DFT results

At the HSE06 level, NbMo3 (Immm) shows a cell volume (Z = 2) of 127.1 Å³ and a volume per atom of 15.88 Å³.

At the r2SCAN level, Rb3MoO4(OH) (C2) shows a cell volume of 753.2 Å³, a number of atoms in the cell of 40 and a volume per atom of 18.83 Å³.